N-type carriers in Cu1 La1 O2 (P6_3/mmc, no. 194) was studied in r2SCAN + spin-orbit coupling, where its Seebeck coefficient at 900 K (doping 1e+18 per cm³) equals -756 μV/K, its Seebeck coefficient at 900 K (doping 1e+19 per cm³) equals -558 μV/K, its Seebeck coefficient at 900 K (doping 1e+20 per cm³) equals -360 μV/K and its Seebeck coefficient at 900 K (doping 1e+21 per cm³) equals -170 μV/K.
Within r2SCAN + spin-orbit coupling, hole transport in La2 O4 (C2/m, no. 12) is found to have a Seebeck coefficient at 900 K (doping 1e+18 per cm³) of 868 μV/K, a Seebeck coefficient at 900 K (doping 1e+19 per cm³) of 670 μV/K, a Seebeck coefficient at 900 K (doping 1e+20 per cm³) of 472 μV/K and a Seebeck coefficient at 900 K (doping 1e+21 per cm³) of 274 μV/K.